Computed values

## Sn2In2CuAgS8 (Imm2)
r²SCAN with spin–orbit coupling results
remark: The undoped crystal's own electrons and holes change the coefficient by 10 μV/K or more up to 10¹⁸ per cm³ at 600 K and up to 10¹⁹ at 900 K, and the second set's often at heavier doping and lower temperature too. Those values, of which some even have their sign reversed, hang on the gap, and on giving electrons and holes the same relaxation time. r2SCAN usually makes a gap too narrow. HSE06 gives these bands a gap of 1.38 eV
undoped electrical conductivity over relaxation time at 600 K: 0.0082 ×10¹⁸ per Ω m s
undoped electrical conductivity over relaxation time at 900 K: 0.15 ×10¹⁸ per Ω m s

## PdZn2O4 (Imma)
HSE06 with spin–orbit coupling results
σ_a/τ (undoped, 900 K): 0.00079 ×10¹⁸ per Ω m s
b-axis electrical conductivity per relaxation time σ/τ of the undoped material at 900 K: 0.00043 ×10¹⁸ per Ω m s
intrinsic c-axis conductivity per unit relaxation time (σ_c/τ) at T = 900 K: 0.00046 ×10¹⁸ per Ω m s

## SnCdAsP (Cc)
r²SCAN with spin–orbit coupling results
remark: The undoped crystal's own electrons and holes change the coefficient by 10 μV/K or more up to 10¹⁸ per cm³ at 600 K and up to 10¹⁹ at 900 K, and the second set's often at heavier doping and lower temperature too. Those values, of which some even have their sign reversed, hang on the gap, and on giving electrons and holes the same relaxation time. r2SCAN usually makes a gap too narrow. HSE06 gives these bands a gap of 0.74 eV
undoped electrical conductivity over relaxation time at room temperature: 0.00050 ×10¹⁸ per Ω m s
undoped electrical conductivity over relaxation time at 600 K: 0.064 ×10¹⁸ per Ω m s
undoped electrical conductivity over relaxation time at 900 K: 0.40 ×10¹⁸ per Ω m s

## CoLaC2 (Cc)
HSE06 with spin–orbit coupling results
σ/τ (undoped, best-conducting axis, 300 K): 0.023 ×10¹⁸ per Ω m s
σ/τ (undoped, best-conducting axis, 600 K): 1.1 ×10¹⁸ per Ω m s
σ/τ (undoped, best-conducting axis, 900 K): 4.3 ×10¹⁸ per Ω m s
σ/τ (no doping, second principal direction, T = 300 K): 0.012 ×10¹⁸ per Ω m s
σ/τ (no doping, second principal direction, T = 600 K): 0.66 ×10¹⁸ per Ω m s
σ/τ (no doping, second principal direction, T = 900 K): 3.1 ×10¹⁸ per Ω m s

## CdAg2SiSe2S2 (C2)
HSE06 with spin–orbit coupling results
undoped electrical conductivity over relaxation time at 900 K: 0.00017 ×10¹⁸ per Ω m s

## CoAs2 (P21/c)
r²SCAN with spin–orbit coupling results
remark: The undoped crystal's own electrons and holes change the coefficient by 10 μV/K or more up to 10¹⁸ per cm³ at 300 K, up to 10²⁰ at 600 K and up to 10²⁰ at 900 K, and the second set's often at heavier doping and lower temperature too. Those values, of which some even have their sign reversed, hang on the gap, and on giving electrons and holes the same relaxation time. r2SCAN usually makes a gap too narrow. HSE06 gives these bands a gap of 0.28 eV
undoped electrical conductivity over relaxation time at room temperature: 0.034 ×10¹⁸ per Ω m s
undoped electrical conductivity over relaxation time at 600 K: 1.2 ×10¹⁸ per Ω m s
undoped electrical conductivity over relaxation time at 900 K: 4.7 ×10¹⁸ per Ω m s

## InBiSe2 (C2/m)
HSE06 with spin–orbit coupling results
undoped electrical conductivity over relaxation time at room temperature: 19 ×10¹⁸ per Ω m s
undoped electrical conductivity over relaxation time at 600 K: 20 ×10¹⁸ per Ω m s
undoped electrical conductivity over relaxation time at 900 K: 22 ×10¹⁸ per Ω m s

## CrN2 (P-6m2)
r²SCAN with spin–orbit coupling results
remark: The undoped crystal's own electrons and holes change the coefficient by 10 μV/K or more up to 10¹⁸ per cm³ at 600 K and up to 10¹⁹ at 900 K, and the second set's often at heavier doping and lower temperature too. Those values hang on the gap, and on giving electrons and holes the same relaxation time. r2SCAN usually makes a gap too narrow. HSE06 gives these bands a gap of 0.47 eV
undoped electrical conductivity over relaxation time at room temperature: 5.1e-05 ×10¹⁸ per Ω m s
undoped electrical conductivity over relaxation time at 600 K: 0.032 ×10¹⁸ per Ω m s
undoped electrical conductivity over relaxation time at 900 K: 0.38 ×10¹⁸ per Ω m s

## SrTeSe2 (Pm)
r²SCAN with spin–orbit coupling results
remark: The undoped crystal's own electrons and holes change the coefficient by 10 μV/K or more up to 10¹⁸ per cm³ at 600 K and up to 10¹⁹ at 900 K, and the second set's often at heavier doping and lower temperature too. Those values, of which some even have their sign reversed, hang on the gap, and on giving electrons and holes the same relaxation time. r2SCAN usually makes a gap too narrow. HSE06 gives these bands a gap of 0.78 eV
electrical conductivity divided by relaxation time (undoped, third-best conducting axis, 300 K): 3.7e-05 ×10¹⁸ per Ω m s
electrical conductivity divided by relaxation time (undoped, third-best conducting axis, 600 K): 0.011 ×10¹⁸ per Ω m s
electrical conductivity divided by relaxation time (undoped, third-best conducting axis, 900 K): 0.090 ×10¹⁸ per Ω m s

## Ba2GeAs2 (P21/c)
HSE06 with spin–orbit coupling results
σ/τ (undoped, best-conducting axis, 600 K): 0.0019 ×10¹⁸ per Ω m s
σ/τ (undoped, best-conducting axis, 900 K): 0.065 ×10¹⁸ per Ω m s
σ/τ (no doping, second principal direction, T = 600 K): 0.00090 ×10¹⁸ per Ω m s
σ/τ (no doping, second principal direction, T = 900 K): 0.030 ×10¹⁸ per Ω m s
electrical conductivity divided by relaxation time (undoped, third-best conducting axis, 600 K): 0.00075 ×10¹⁸ per Ω m s
electrical conductivity divided by relaxation time (undoped, third-best conducting axis, 900 K): 0.022 ×10¹⁸ per Ω m s

## Cu2CdGeTe4 (I-42m)
r²SCAN with spin–orbit coupling results
remark: The undoped crystal's own electrons and holes change the coefficient by 10 μV/K or more up to 10¹⁹ per cm³ at 300 K, up to 10²⁰ at 600 K and up to 10²⁰ at 900 K, and the second set's often at heavier doping and lower temperature too. Those values, of which some even have their sign reversed, hang on the gap, and on giving electrons and holes the same relaxation time. r2SCAN usually makes a gap too narrow. HSE06 gives these bands a gap of 0.48 eV
undoped electrical conductivity over relaxation time at room temperature: 0.90 ×10¹⁸ per Ω m s
undoped electrical conductivity over relaxation time at 600 K: 2.8 ×10¹⁸ per Ω m s
undoped electrical conductivity over relaxation time at 900 K: 5.3 ×10¹⁸ per Ω m s

## BiSr3As (Pmmn)
r²SCAN with spin–orbit coupling results
remark: The undoped crystal's own electrons and holes change the coefficient by 10 μV/K or more up to 10¹⁹ per cm³ at 900 K, and the second set's often at heavier doping and lower temperature too. Those values hang on the gap, and on giving electrons and holes the same relaxation time. r2SCAN usually makes a gap too narrow. HSE06 gives these bands a gap of 0.89 eV
undoped electrical conductivity over relaxation time at 600 K: 0.0015 ×10¹⁸ per Ω m s
undoped electrical conductivity over relaxation time at 900 K: 0.042 ×10¹⁸ per Ω m s